DFT results

Task: estimate the r2SCAN+SOC result for Cu$_2$Sr$_2$O$_5$ (Pbam, No. 55).
Answer: density of electronic states g(E) within roughly 0.4 eV on either side of the Fermi level 0.466 states/eV per atom

Q: What does N12 give for IrCu2In3 (C2/m)?
A: The density of electronic states g(E) within roughly 0.4 eV on either side of the Fermi level is 0.327 states/eV per atom.

Task: estimate the PBEsol result for a neutral Sn-on-Si antisite (site 7 of 7) in Sn8Si7C (P1) (32-atom cell).
Answer: density of electronic states g(E) within roughly 0.4 eV on either side of the Fermi level 0.195 states/eV per atom

Q: What does TPSS give for AgCuTh$_2$AsPO$_2$ (Pmm2, No. 25) (periodic 1/1 multilayer)?
A: The density of electronic states g(E) within roughly 0.4 eV on either side of the Fermi level is 0.045 states/eV per atom.

Task: estimate the r2SCAN result for Pd$_3$Co (I4/mmm, No. 139).
Answer: density of electronic states g(E) within roughly 0.4 eV on either side of the Fermi level 0.962 states/eV per atom, spin polarization around the Fermi energy -46.75 % and largest atomic spin magnetic moment 2.343 μ_B
Measurements on Pd3Co (phase not stated) find an ordered moment of 2 μB (for Co, neutron diffraction).

Task: estimate the PBEsol result for Co$_7$RuTa$_4$ (P2/m, No. 10) (under biaxial strain of -1.2% in the (001) plane).
Answer: density of electronic states g(E) within roughly 0.4 eV on either side of the Fermi level 1.377 states/eV per atom, spin polarization around the Fermi energy -5.50 %, largest atomic spin magnetic moment 0.257 μ_B and average in-plane normal stress (+ tensile, − compressive) -5.245 GPa

Q: What does PBEsol give for Lu$_2$La$_2$SiGeO (Cmcm, No. 63)?
A: The density of electronic states g(E) within roughly 0.4 eV on either side of the Fermi level is 0.725 states/eV per atom and the energy per atom referenced to the I4mm atomic arrangement is 0.610 meV atom⁻¹.

Task: estimate the OFR2 result for Al2Sn2Se3S (Fmm2).
Answer: density of electronic states g(E) within roughly 0.4 eV on either side of the Fermi level 0.272 states/eV per atom

Task: estimate the AM05 result for Ag$_2$Hf$_2$ScY (P-1, No. 2).
Answer: density of electronic states g(E) within roughly 0.4 eV on either side of the Fermi level 0.884 states/eV per atom

Task: estimate the PBEsol result for La$_2$Ba$_2$Te$_3$S (Cm, No. 8).
Answer: density of electronic states g(E) within roughly 0.4 eV on either side of the Fermi level 0.486 states/eV per atom, G$_H$ 25.56 GPa, Hill Young's modulus E$_H$ 65.25 GPa, maximum phonon frequency at Γ (simulation cell) 197.9 cm-1, ΔE$_{mix}$ vs. R-3m BaLaTe$_2$ and R-3m BaLaS$_2$ 26.83 meV atom⁻¹ and ν (Hill average) 0.276

Task: estimate the MS-PBEl result for Pt$_5$Se$_2$S$_2$ (Pc, No. 7).
Answer: density of electronic states g(E) within roughly 0.4 eV on either side of the Fermi level 0.304 states/eV per atom

Q: What does SG4 give for PtIr$_8$ (I4/mmm, No. 139)?
A: The density of electronic states g(E) within roughly 0.4 eV on either side of the Fermi level is 1.028 states/eV per atom.

Task: estimate the r2SCAN result for RuW2N3 (R32).
Answer: density of electronic states g(E) within roughly 0.4 eV on either side of the Fermi level 0.493 states/eV per atom

Task: estimate the r2SCAN result for Si$_5$S$_6$ (C2/m, No. 12).
Answer: density of electronic states g(E) within roughly 0.4 eV on either side of the Fermi level 0.279 states/eV per atom

Q: What does MS2 give for Ag$_7$LuO$_{12}$ (Im-3, No. 204)?
A: The density of electronic states g(E) within roughly 0.4 eV on either side of the Fermi level is 0.315 states/eV per atom.

Task: estimate the PBEsol result for HfTaNb4B8 (C2/m) (+1.5% biaxial strain in the (001) plane).
Answer: density of electronic states g(E) within roughly 0.4 eV on either side of the Fermi level 0.256 states/eV per atom, strain-induced change in total energy 9.543 meV atom⁻¹ and average in-plane normal stress (+ tensile, − compressive) 9.651 GPa

Q: What does PBEsol give for Co$_2$Ir$_2$SiGe (P4/nmm, No. 129) (periodic 2/2 multilayer)?
A: The density of electronic states g(E) within roughly 0.4 eV on either side of the Fermi level is 1.167 states/eV per atom, the spin polarization around the Fermi energy is -12.91 % and the largest atomic spin magnetic moment is 0.551 μ_B.

Task: estimate the HSE06 result for neutral interstitial Al in Al$_4$In$_3$P$_4$Sb$_3$ (R3m, No. 160) (42-atom supercell).
Answer: density of electronic states g(E) within roughly 0.4 eV on either side of the Fermi level 0.142 states/eV per atom

Q: What does TASK give for a neutral As vacancy in tin monoarsenide (SnAs) (I4mm, No. 107) (32-atom supercell)?
A: The density of electronic states g(E) within roughly 0.4 eV on either side of the Fermi level is 0.264 states/eV per atom.

Task: estimate the LAK result for Ni$_7$Ca$_3$Si$_2$ (R-3m, No. 166).
Answer: density of electronic states g(E) within roughly 0.4 eV on either side of the Fermi level 0.521 states/eV per atom

Q: What does OFR2 give for BiLa$_4$S$_7$ (P-4m2, No. 115) (at 1 GPa)?
A: The density of electronic states g(E) within roughly 0.4 eV on either side of the Fermi level is 0.218 states/eV per atom.

Task: estimate the BEEF-vdW result for ZrTaC2 (P4mm).
Answer: density of electronic states g(E) within roughly 0.4 eV on either side of the Fermi level 0.279 states/eV per atom

Q: What does PBEsol give for Ir$_2$InYO$_7$ (Imma, No. 74)?
A: The density of electronic states g(E) within roughly 0.4 eV on either side of the Fermi level is 0.450 states/eV per atom, the G$_H$ is 94.63 GPa, the Hill Young's modulus E$_H$ is 247.1 GPa, the maximum phonon frequency at Γ (simulation cell) is 737.5 cm-1, the ΔE$_{mix}$ vs. Fd-3m Y$_2$Ir$_2$O$_7$ and Fd-3m In$_2$Ir$_2$O$_7$ is -4.349 meV atom⁻¹ and the ν (Hill average) is 0.305.

Task: estimate the optB88-vdW result for Ru$_2$Hf$_2$SiGe (P-6m2, No. 187) (periodic 2/2 multilayer).
Answer: density of electronic states g(E) within roughly 0.4 eV on either side of the Fermi level 0.684 states/eV per atom

Q: What does r2SCAN+D3(BJ)+SOC give for a neutral Ru vacancy (14-fold site) in Ru$_3$WTa$_4$ (I4/mmm, No. 139) (32-atom supercell)?
A: The density of electronic states g(E) within roughly 0.4 eV on either side of the Fermi level is 0.680 states/eV per atom.

Task: estimate the TPSS result for NbTiN$_2$ (P2/m, No. 10).
Answer: density of electronic states g(E) within roughly 0.4 eV on either side of the Fermi level 0.436 states/eV per atom

Q: What does PBEsol give for substitutional Zn on the Hg site in HgCs$_2$F$_5$ (P4/mmm, No. 123) (1 in every 4 substituted)?
A: The density of electronic states g(E) within roughly 0.4 eV on either side of the Fermi level is 0.452 states/eV per atom.

Task: estimate the PBEsol result for a neutral Si vacancy (next to 6 Cu and 3 Mg) in MgCuSi (P31m) (27-atom cell).
Answer: density of electronic states g(E) within roughly 0.4 eV on either side of the Fermi level 0.358 states/eV per atom

Task: estimate the LDA result for substitutional As on the Sb site (site 1 of 2) in Ca$_8$Sb$_5$Te (I-4, No. 82) (1 in every 10 substituted).
Answer: density of electronic states g(E) within roughly 0.4 eV on either side of the Fermi level 0.482 states/eV per atom

Q: What does r2SCAN+D3(BJ) give for MoV$_2$S$_8$ (Cmm2, No. 35)?
A: The density of electronic states g(E) within roughly 0.4 eV on either side of the Fermi level is 0.321 states/eV per atom.

Q: What does r2SCAN-L give for PdNi6Ge4 (P3m1)?
A: The density of electronic states g(E) within roughly 0.4 eV on either side of the Fermi level is 0.571 states/eV per atom.

Task: estimate the PBEsol result for Ti3AsSe3 (P63/m).
Answer: density of electronic states g(E) within roughly 0.4 eV on either side of the Fermi level 0.652 states/eV per atom, G$_H$ 43.35 GPa, Hill Young's modulus E$_H$ 107.0 GPa, C$_{11}$ 108.3 GPa, C$_{12}$ 43.19 GPa and C$_{13}$ 42.51 GPa